Computed values

Within PBEsol, the (100) surface of Sc3C4 (I4/m) is found to have a specific surface energy of 1.86 J/m². Within r²SCAN, rhombohedral MnCr$_{2}$TiSe$_{6}$ (R3) is found to have an E$_{hull}$ of 94 meV per atom, a crystal binding energy relative to isolated atoms of 3.93 eV/atom and a crystallographic density D$_{x}$ of 5.41 g/cm³. tetragonal La$_{2}$Ag$_{3}$ZnSn$_{4}$ (P$\bar{4}$m2) was studied in r²SCAN, where its ⟨V$_{Bader}$⟩(La) equals 25.1 Å3, its ⟨V$_{Bader}$⟩(Ag) equals 22.8 Å3, its ⟨V$_{Bader}$⟩(Zn) equals 18.1 Å3 and its ⟨V$_{Bader}$⟩(Sn) equals 26.7 Å3. cubic Rb$_{4}$Au$_{3}$Br (Im$\bar{3}$m) (carriers: holes) was studied in a model fitted to full electron-phonon transport (PBEsol, on bands fitted to HSE06's), where its p-type PF_max (averaged over directions, model fitted to full electron-phonon matrix elements) equals 3.0 μW/(cm K²). Within r2SCAN+rVV10 with HSE06 band edges, TiN(100)/1L PdS$_{2}$ (remark: this method failed a lab check: a barrier's change between two contacts, against spectra) is found to have an n-SBH of 0.584 eV and a p-SBH of 1.653 eV. Within r2SCAN+rVV10, cubic Li$_{3}$(NH$_{3}$)$_{12}$AsSe$_{4}$ (I$\bar{4}$3m) is found to have a hydrostatic pressure coefficient of the energy gap of 115 meV/GPa, a calculated ∂E$_{g}$/∂(ln V) of -1.75 eV, a calculated volume deformation potential of the minimum direct band gap of -1.71 eV and an inverse volume compressibility of 15.3 GPa. double perovskite CaMnTi$_{2}$O$_{6}$ (P4$_{2}$mc) (at 600 K) was studied in r2SCAN+U, where its κ$_{lat}$ (a axis) equals 2.7 W/m-K, its lattice thermal conductivity along the b axis equals 2.7 W/m-K and its c-axis lattice thermal conductivity equals 2.2 W/m-K. Within r²SCAN, LaPdAu3 (P21/m) is found to have a mean imaginary part of the interband dielectric function from 800 to 2500 nm of 40. Within r2SCAN+rVV10, a-Se-Te-Ge (31 at.% Te and 26 at.% Ge, balance Se) (remark: a learned potential made the glass) is found to have a mass density ρ$_{m}$ of 4.66 g/cm³. Within r²SCAN, orthorhombic CaRhAl (Pnma) is found to have a g(E$_{F}$) of 0.48 per eV per atom. The (010) surface plane of perovskite GdTiO$_{3}$ was studied in r²SCAN, where its specific surface energy equals 1.55 J/m². Within G0W0@r2SCAN, tetragonal MgHgSn$_{2}$P$_{4}$ (I$\bar{4}$) is found to have a G0W0 onset of fast impact ionisation for electrons of 5.17 eV, a calculated G0W0 quasiparticle gap used in the ionisation rate calculation of 1.38 eV, an onset energy of fast impact ionization for holes (G0W0) of 3.8 eV and a G_0W_0 lifetime τ$_{e}$ at E − E$_{CBM}$ = 15 eV of 0.47 fs. Within r²SCAN, trigonal Sc$_{3}$NS$_{2}$ (P$\bar{3}$m1) is found to have a stiffness matrix element C$_{11}$ of 240 GPa, a stiffness matrix element C$_{12}$ of 70.0 GPa, a stiffness matrix element C$_{13}$ of 82.0 GPa, a stiffness matrix element C$_{33}$ of 219 GPa, a stiffness matrix element C$_{44}$ of 103 GPa and a stiffness matrix element C$_{14}$ of 17.9 GPa. Cobalt in an interstitial position (Co$_\text{i}$) in a-Al$_{2}$HfO$_{5}$ (mean over sites) was studied in HSE06 (remark: this method missed its lab check; a learned potential made the glass), where its vertical (Franck–Condon) +1 → +2 transition level above the VBM equals 1.78 eV, its vertical trap depth below the conduction band edge for q = +1 → +2 equals 3.96 eV, its vertical (Franck–Condon) 0 → +1 transition level above the VBM equals 2.96 eV and its vertical trap depth below the conduction band edge for q = 0 → +1 equals 2.81 eV. Co3Ge (P63/mmc) was studied in r²SCAN, where its hyperbolic bandwidth equals 0.00 eV and its mean imaginary part of the interband dielectric function from 800 to 2500 nm equals 45. triclinic C$_{10}$H$_{14}$CuN$_{2}$O$_{6}$Se (P$\bar{1}$) was studied in r2SCAN+rVV10, where its magnetization M equals 0.00 Bohr magnetons per atom. a-Si$_{33.3}$Al$_{4.9}$Y$_{2.9}$O$_{20}$N$_{38.9}$ was studied in r2SCAN+rVV10 (remark: a learned potential made the glass; this method failed its lab check; its conductivities tend to be low), where its Allen-Feldman thermal conductivity at 100 K equals 0.438 W/m-K, its Allen-Feldman thermal conductivity at 150 K equals 0.697 W/m-K, its Allen-Feldman thermal conductivity at 200 K equals 0.893 W/m-K, its Allen-Feldman thermal conductivity at 250 K equals 1.04 W/m-K, its Allen-Feldman thermal conductivity at 400 K equals 1.30 W/m-K and its Allen-Feldman thermal conductivity at 500 K equals 1.39 W/m-K. hexagonal Nb$_{4}$AlC$_{2}$S (P$\bar{6}$m2) was studied in r²SCAN, where its hyperbolic bandwidth equals 0.09 eV and its mean imaginary part of the interband dielectric function from 800 to 2500 nm equals 44. orthorhombic ZrMnAs (Pnma) was studied in r²SCAN, where its maximum integrated spin magnetization within an atomic sphere equals 3.19 Bohr magnetons, its average spin splitting within 1 eV below the valence band maximum equals 0.067 eV, its mean spin splitting ⟨ΔE$_{s}$⟩ of the empty bands (lowest 1 eV) equals 0.084 eV, its maximum spin polarisation of the current equals 7 % and its energy of the most stable non-altermagnetic spin configuration with respect to the most stable altermagnetic one equals 26 meV per magnetic atom. orthorhombic La$_{10}$NiSb$_{5}$ (Pmc2$_{1}$) was studied in r2SCAN+rVV10, where its net μ$_{spin}$ (SOC) equals 2.28 μB per formula unit. Within HSE06 + spin-orbit coupling, holes in rhombohedral Al$_{6}$C$_{3}$N$_{2}$ (R$\bar{3}$m) is found to have a Seebeck coefficient S at room temperature and doping concentration 1e+18 cm⁻³ of 622 μV K⁻¹, a Seebeck coefficient S at room temperature and doping concentration 1e+19 cm⁻³ of 447 μV K⁻¹, a Seebeck coefficient S at room temperature and doping concentration 1e+20 cm⁻³ of 247 μV K⁻¹ and a Seebeck coefficient S at room temperature and doping concentration 1e+21 cm⁻³ of 57 μV K⁻¹. The (110) surface plane of triclinic MgMoO$_{4}$ (P$\bar{1}$) was studied in r²SCAN, where its VBM depth below vacuum equals 8.51 eV. Si on V's site in tetragonal LaVO4 (I41/amd) was studied in r2SCAN with HSE06 band edges (remark: further charges may be stable), where its unpaired-electron count n$_{unp}$ at a net charge of 0 equals 1 and its unpaired-electron count n$_{unp}$ at a net charge of -1 equals 0.00. orthorhombic CuAu$_{4}$Sn (Pmmm) was studied in r²SCAN, where its free-carrier plasma frequency equals 7.00 eV, its r.m.s. Fermi speed equals 11.0 ×10⁵ m/s, its ρλ equals 11.5 ×10⁻¹⁶ Ω m², its minimum plasma energy ħω_p equals 6.60 eV, its max. plasma freq. equals 7.27 eV and its ρλ product along the best axis equals 10.4 ×10⁻¹⁶ Ω m². Within r²SCAN, Y4SnN3 (P63/mmc) is found to have a σ$_{abs}$/V for a small spherical nanoparticle in water at λ = 400–700 nm of 26 μm²/μm³ and a σ$_{abs}$/V for a small spherical nanoparticle in water at λ = 700–1350 nm of 9.4 μm²/μm³. Within r²SCAN, rhombohedral LaY$_{2}$Cu$_{2}$Ga$_{2}$ (R$\bar{3}$m) is found to have a lanthanum 5d occupation number per atom of 2.0, a La 5d-band center vs. E$_{F}$ (occupied states) of -2.15 eV, a lanthanum 4f occupation number per atom of 0.2, a La 4f-band center vs. E$_{F}$ (occupied states) of -1.26 eV, an yttrium 4d occupation number per atom of 2.1 and an Y 4d-band center vs. E$_{F}$ (occupied states) of -1.66 eV. cubic K$_{2}$SeBr$_{6}$ (Fm$\bar{3}$m) was studied in HSE06, where its calculated bandgap energy equals 2.27 eV. orthorhombic NbCo (Cmcm) was studied in r²SCAN, where its ⟨V$_{Bader}$⟩(Nb) equals 14.1 Å3 and its ⟨V$_{Bader}$⟩(Co) equals 14.7 Å3. monoclinic Ba$_{3}$Pt$_{2}$Zn$_{4}$ (C2/m) was studied in r²SCAN, where its interband ε$_{2}$ at 3 eV equals 9.1 and its interband ε$_{2}$ at 5 eV equals 4.1. The (10-10) surface of Ca2Pd6Ge3 (P-62m) (18.9 Å film) was studied in HSE06, where its workfunction equals 3.66 eV. Within HSE06, P vacancy in Ca3Ga2P4 (C2/c) (site 8f at 0.15 0.09 0.94) (remark: further charges may be stable) is found to have a charge-state transition level (+/0) referenced to the VBM of 0.84 eV, a charge-state transition level (+/0) under the CBM of 0.84 eV, a charge-state transition level (0/-) referenced to the VBM of 0.90 eV and a charge-state transition level (0/-) under the CBM of 0.79 eV. Within PBEsol+DMFT, tetragonal Fe$_{2}$CoPd$_{9}$ (P4/mmm) is found to have a largest persistent d-electron local moment in the paramagnet of 2.978 Bohr magnetons and an instantaneous d-shell moment (maximum over sites) of 3.088 Bohr magnetons.